First-principles data

## thallium cadmium rhodium chloride (TlCdRhCl<sub>6</sub>) in No. 149
r²SCAN results
lowest optical phonon at the zone centre (negative if imaginary): 31.65 cm⁻¹

## Y<sub>2</sub>NBi in No. 129
HSE12+SOC results
lowest optical phonon at the zone centre (negative if imaginary): 52.08 cm⁻¹

## La-Hf-Ir compound LaHfIr<sub>2</sub> in No. 123
vdW-DF-cx results
lowest optical phonon at the zone centre (negative if imaginary): 75.65 cm⁻¹

## Nb-Ru-Ir-Co compound NbRuIrCo in No. 47, under biaxial strain of +0.8% in the (001) plane
r²SCAN results
lowest optical phonon at the zone centre (negative if imaginary): 139.1 cm⁻¹

## Ba6PtAg in Amm2, on the lattice of Ca6PtAg
r²SCAN results
lowest optical phonon at the zone centre (negative if imaginary): 32.27 cm⁻¹

## K2ThBr6 in P-31m, [11-20] axis strained uniaxially by -2%
rVV10 results
lowest optical phonon at the zone centre (negative if imaginary): -25.97 cm⁻¹

## TiHfGaAl in Pmmm, on the lattice of TiNbGaAl
HISS results
lowest optical phonon at the zone centre (negative if imaginary): 172.8 cm⁻¹

## RbSrCO<sub>3</sub>F in No. 187, under biaxial strain of -1% in the (10-10) plane
r2SCAN+D3(BJ)-ATM results
lowest optical phonon at the zone centre (negative if imaginary): 92.66 cm⁻¹
mean electronic relative permittivity: 2.335
long-wavelength refractive index (mean over directions): 1.528